Computed values

We ran vdW-DF3-opt2 on the (100) surface of AgPbSeF in P4/nmm (8.2 Å film) and found that its surface ionisation energy is 5.05 eV.